crystal; theory; remark; vibrational entropy (300 K) [k_B per atom]; zero point energy EZP [meV atom⁻¹]
a-Ag–As–S (5 at.% Ag, 37 at.% As and 58 at.% S); r2SCAN+rVV10; a learned potential made the glass; 4.16; 36.1
amorphous hafnium lead silicon oxide (Pb/(Hf+Pb+Si) = 0.25, Si/(Hf+Pb+Si) = 0.1); r2SCAN+rVV10; a learned potential made the glass; 2.72; 65.7
amorphous Sn75In16Zn9 oxide; r2SCAN+rVV10; a learned potential made the glass; 2.43; 67.0
a-GeTeS (atomic ratio Ge:Te:S = 30:20:50); r2SCAN+rVV10; a learned potential made the glass; 4.19; 36.9